crystal & theory & remark & computed gate dielectric bandgap [eV] \\
\hline
amorphous Mg0.9La0.1O0.64N0.27 on 4H-SiC & dielectric-dependent PBE0 & a learned potential made the glass & 3.195 \\
a-Tb2Zr2O7 in contact with GaN & dielectric-dependent PBE0 & a learned potential made the glass; 4f levels left out & 5.732 \\
a-Ga2Ge2O7 in contact with monolayer WSe2 & dielectric-dependent PBE0 & a learned potential made the glass; this method failed its lab check & 5.701 \\